W₈Mo₂Fe [C2/m] by DFT (r2SCAN) -> N(EF) with SOC 0.39 per eV per atom